[r2SCAN] Rb2PbTa2O7 (rubidium lead tantalum oxide) (space group Fmm2, #42): ρ_calc = 7.73 g/cm^3, E_coh per atom = 5.94 eV atom⁻¹
[r²SCAN+U+rVV10] MnSbF8 (space group Pbam, #55): ρ_calc = 4.27 g/cm^3, formation energy with respect to competing phases = 33 meV/atom